W₂Ge₃ (No. 139) | r2SCAN meta-GGA | volume of the unit cell 151.3 Å³ | number of atoms in the cell 10 | volume per atom 15.13 Å³
In₅N₂PAs₂ (No. 160) | DFT (PBEsol) | volume of the unit cell (hexagonal axes) 662.0 Å³ | number of atoms in the cell 30